First-principles data

| compound | space group | case | method | result |
|---|---|---|---|---|
| CaLaYAg | P4mm | (110) surface, 12.8 Å film | GAM | N(E) within ~0.2 eV of E_F 1.380 states/eV per atom |
| tetragonal TiPd₂ | I4/mmm | at 15 GPa | WC | N(E) within ~0.2 eV of E_F 0.656 states/eV per atom; ⟨v_F⟩ 3.447 10⁵ m/s |
| tetragonal ZrCu₂Si₂(100) surface | I4/mmm | 11.2 Å film | r2SCAN | N(E) within ~0.2 eV of E_F 0.423 states/eV per atom |
| trigonal Ge₃SSe₃Te₂ | P3m1 | -3.6% biaxial strain in the (0001) plane, other dimensions held | r2SCAN+rVV10 | N(E) within ~0.2 eV of E_F 0.452 states/eV per atom |
| Ca₄Sn₂N | - | slab model of the (001) surface, about 7 Å thick (on the ordered crystal's own axes), with Mg for the outermost Ca | HSE06 | N(E) within ~0.2 eV of E_F 0.273 states/eV per atom |
| tetragonal YIr₂Ge₂ | P4/nmm | - | vdW-DF-cx | N(E) within ~0.2 eV of E_F 0.447 states/eV per atom |
| orthorhombic TaGe₂ | Fddd | - | r2SCAN | N(E) within ~0.2 eV of E_F 0.293 states/eV per atom; directionally averaged bare plasma frequency 4.134 eV; bulk resistivity × MFP, directional mean 18.77 10⁻¹⁶ Ω m² |
| ZrPdSn | P63/mmc | (11-20) surface, 9.3 Å film | r2SCAN | N(E) within ~0.2 eV of E_F 0.716 states/eV per atom |